{"formula": "Sn4NiTm2", "sg": "Cmcm", "xc": "DFT-PBE", "conventional cell volume (Z = 4) [Å³]": 652.1, "volume per atom [Å³]": 23.29}